Crystal; Space group; System; Method; Remark; Result
ordered Ga0.5Al0.5Sb; R3m, no. 160; O-for-Sb substitution (O_{Sb}), lattice site 3a (0 0 0.12), growth environment most favourable for its incorporation; r2SCAN+rVV10 with HSE06 band edges; further charges may be stable; "formation energy with Fermi level at valence band top (charge +1) 2.80 eV; formation energy with Fermi level at valence band top (charge 0) 3.36 eV; formation energy with Fermi level at valence band top (charge -1) 3.77 eV; formation energy with Fermi level at valence band top (charge -2) 5.29 eV; formation energy with Fermi level at valence band top (charge -3) 6.68 eV"
Ba6SrZr(BO3)6; R-3; La on Sr's site, in the growth that favours it most; r2SCAN with HSE06 band edges; further charges may be stable; "formation energy with Fermi level at valence band top (charge +1) -3.85 eV; formation energy with Fermi level at valence band top (charge 0) 0.61 eV; formation energy with Fermi level at valence band top (charge -1) 7.04 eV"
ZnTe; F-43m; interstitial Fe, in the growth that favours it most; r2SCAN+rVV10 with HSE06 band edges; -; "formation energy with Fermi level at valence band top (charge +2) 1.17 eV; formation energy with Fermi level at valence band top (charge +1) 1.32 eV; formation energy with Fermi level at valence band top (charge 0) 3.03 eV; formation energy with Fermi level at valence band top (charge -1) 5.08 eV; formation energy with Fermi level at valence band top (charge -2) 7.89 eV"
BaPdSc2Se4; Cmcm, no. 63; Sc vacancy (V_{Sc}), at the chemical potential limit most favorable to the defect; r2SCAN with HSE06 band edges; further charges may be stable; formation energy with Fermi level at valence band top (charge -3) 1.49 eV
KY3F10; Fm-3m; Zr on Y's site, in the growth that favours it most; r2SCAN with HSE06 band edges; further charges may be stable; "formation energy with Fermi level at valence band top (charge +1) -6.54 eV; formation energy with Fermi level at valence band top (charge 0) 0.57 eV; formation energy with Fermi level at valence band top (charge -1) 8.78 eV; formation energy with Fermi level at valence band top (charge -2) 17.44 eV; formation energy with Fermi level at valence band top (charge -3) 26.00 eV"
Cd2ZnSe3; Imm2, no. 44; antisite Se on the Zn sublattice (Se_{Zn}), at the chemical potential limit most favorable to the defect; r2SCAN+rVV10 with HSE06 band edges; further charges may be stable; "formation energy with Fermi level at valence band top (charge +2) 0.98 eV; formation energy with Fermi level at valence band top (charge +1) 1.20 eV; formation energy with Fermi level at valence band top (charge 0) 1.70 eV; formation energy with Fermi level at valence band top (charge -1) 3.27 eV; formation energy with Fermi level at valence band top (charge -2) 4.81 eV"
TaRuSb; F-43m; Ru vacancy, in the growth that favours it most; r2SCAN with HSE06 band edges; -; "formation energy with Fermi level at valence band top (charge +2) 1.07 eV; formation energy with Fermi level at valence band top (charge +1) 2.35 eV; formation energy with Fermi level at valence band top (charge 0) 3.63 eV"
α-gallia; -; thulium-for-gallium substitution, defect formation energy minimized over growth conditions; r2SCAN with HSE06 band edges; -; "formation energy with Fermi level at valence band top (charge +1) 0.81 eV; formation energy with Fermi level at valence band top (charge 0) 1.58 eV"
Ta2FePtSn2; I-42d, no. 122; N-for-Sn substitution (N_{Sn}), at the chemical potential limit most favorable to the defect; r2SCAN with HSE06 band edges; further charges may be stable; "formation energy with Fermi level at valence band top (charge +1) 5.97 eV; formation energy with Fermi level at valence band top (charge 0) 6.57 eV; formation energy with Fermi level at valence band top (charge -1) 7.02 eV; formation energy with Fermi level at valence band top (charge -2) 7.73 eV; formation energy with Fermi level at valence band top (charge -3) 8.17 eV"
beta-Li3PO4; Pmn21, no. 31; H interstitial defect (H_{i}), at the chemical potential limit most favorable to the defect; r2SCAN with HSE06 band edges; -; "formation energy with Fermi level at valence band top (charge +1) -1.51 eV; formation energy with Fermi level at valence band top (charge 0) 3.57 eV; formation energy with Fermi level at valence band top (charge -1) 8.14 eV"
Cu2ZnIn2S5; Cm, no. 8; In vacancy (V_{In}), lattice site 2a (0.8 0 0.82), growth environment most favourable for its incorporation; r2SCAN with HSE06 band edges; further charges may be stable; "formation energy with Fermi level at valence band top (charge -2) 2.65 eV; formation energy with Fermi level at valence band top (charge -3) 3.45 eV"
Mg8B5N10I; Imma, no. 74; antisite B on the N sublattice (B_{N}), Wyckoff 16j, (x, y, z) = (0.14, 0.12, 0.1), defect E_f minimized over growth conditions; r2SCAN with HSE06 band edges; further charges may be stable; "formation energy with Fermi level at valence band top (charge +4) -1.14 eV; formation energy with Fermi level at valence band top (charge +3) -0.68 eV; formation energy with Fermi level at valence band top (charge +2) 0.67 eV; formation energy with Fermi level at valence band top (charge +1) 1.88 eV; formation energy with Fermi level at valence band top (charge 0) 3.78 eV; formation energy with Fermi level at valence band top (charge -1) 6.70 eV"
BiTeI; P21/m, no. 11; N-for-Te substitution (N_{Te}), μ_i fixed by the host's decomposition phases; r2SCAN+rVV10 with HSE06 band edges; further charges may be stable; "formation energy with Fermi level at valence band top (charge 0) 3.76 eV; formation energy with Fermi level at valence band top (charge -1) 3.83 eV"
La2Cu2O2TeS; P4mm, no. 99; F-for-Te substitution (F_{Te}), at the chemical potential limit most favorable to the defect; r2SCAN with HSE06 band edges; -; "formation energy with Fermi level at valence band top (charge +1) 1.24 eV; formation energy with Fermi level at valence band top (charge 0) 2.08 eV; formation energy with Fermi level at valence band top (charge -1) 2.72 eV"
CuScS2; P3m1; Mg on Sc's site, in the growth that favours it most; r2SCAN with HSE06 band edges; -; "formation energy with Fermi level at valence band top (charge 0) 0.83 eV; formation energy with Fermi level at valence band top (charge -1) 0.87 eV"
Mg2Zn3SeS4; I-4m2, no. 119; Al-for-Zn substitution (Al_{Zn}), lattice site 2a (0 0 0), growth environment most favourable for its incorporation; r2SCAN with HSE06 band edges; -; "formation energy with Fermi level at valence band top (charge +1) -2.22 eV; formation energy with Fermi level at valence band top (charge 0) 1.26 eV; formation energy with Fermi level at valence band top (charge -1) 5.28 eV"
Sn3TeSe8; R-3m, no. 166; Te self-interstitial (Te_{i}), at the chemical potential limit most favorable to the defect; r2SCAN+rVV10 with HSE06 band edges; further charges may be stable; "formation energy with Fermi level at valence band top (charge +4) 1.31 eV; formation energy with Fermi level at valence band top (charge +3) 1.23 eV"
beta-GaS; -; Cl-for-S substitution (Cl_{S}), at the chemical potential limit most favorable to the defect; r2SCAN+rVV10 with HSE06 band edges; -; "formation energy with Fermi level at valence band top (charge +1) -0.06 eV; formation energy with Fermi level at valence band top (charge 0) 1.51 eV; formation energy with Fermi level at valence band top (charge -1) 3.21 eV"
Mg2TaN3; C2/m, no. 12; antisite Ta on the Mg sublattice (Ta_{Mg}), defect at 2d (0, 0.5, 0.5), synthesis conditions under which it forms most readily; r2SCAN with HSE06 band edges; further charges may be stable; "formation energy with Fermi level at valence band top (charge +3) -5.06 eV; formation energy with Fermi level at valence band top (charge +2) -2.95 eV"
Ba2TiSnO6; Fm-3m; Al on Sn's site, in the growth that favours it most; r2SCAN with HSE06 band edges; further charges may be stable; "formation energy with Fermi level at valence band top (charge +1) 0.76 eV; formation energy with Fermi level at valence band top (charge -1) 2.51 eV"
NH4CsF2; Pnma, no. 62; Ba-for-Cs substitution (Ba_{Cs}), μ_i fixed by the host's decomposition phases; r2SCAN with HSE06 band edges; -; "formation energy with Fermi level at valence band top (charge +1) -3.91 eV; formation energy with Fermi level at valence band top (charge 0) 3.69 eV; formation energy with Fermi level at valence band top (charge -1) 11.76 eV"
Bi4Ti3O12; Pc; interstitial Bi, in the growth that favours it most; r2SCAN with HSE06 band edges; From another starting structure this defect rearranged the whole cell, so a lower form exists, its energies are upper limits, and its levels may be wrong; "formation energy with Fermi level at valence band top (charge +4) -3.79 eV; formation energy with Fermi level at valence band top (charge +3) -2.63 eV; formation energy with Fermi level at valence band top (charge +1) 3.06 eV; formation energy with Fermi level at valence band top (charge 0) 6.81 eV"
KCu2NbSe4; Ama2, no. 40; Fe-for-Nb substitution (Fe_{Nb}), at the chemical potential limit most favorable to the defect; r2SCAN+rVV10 with HSE06 band edges; -; "formation energy with Fermi level at valence band top (charge +1) 0.21 eV; formation energy with Fermi level at valence band top (charge 0) 0.56 eV; formation energy with Fermi level at valence band top (charge -1) 1.46 eV; formation energy with Fermi level at valence band top (charge -2) 2.88 eV"
wurtz-kesterite Li2ZnSnSe4; -; Al-for-Zn substitution (Al_{Zn}), at the chemical potential limit most favorable to the defect; r2SCAN with HSE06 band edges; -; "formation energy with Fermi level at valence band top (charge +1) -1.15 eV; formation energy with Fermi level at valence band top (charge -1) 2.98 eV; formation energy with Fermi level at valence band top (charge -2) 5.69 eV; formation energy with Fermi level at valence band top (charge -3) 8.56 eV"